We ran r2SCAN on Ga₆Ir₄La in P6̄m2 and found that its energy above the convex hull is 34 meV per atom, its energy of cohesion is 5.12 eV per atom, its density of states at the Fermi level is 0.39 per eV per atom, its band value of the electronic specific heat coefficient is 10.1 mJ/(mol K²), its D_calc is 11.92 g/cc and its formation energy E_f calculated with spin–orbit coupling (SOC) is -0.611 eV per atom.
When YCoGa in Pnma is calculated with r2SCAN, the energy above the convex hull is 52 meV per atom, the energy of cohesion is 4.35 eV per atom, the density of states at the Fermi level is 0.59 per eV per atom, the band value of the electronic specific heat coefficient is 4.17 mJ/(mol K²) and the D_calc is 6.62 g/cc.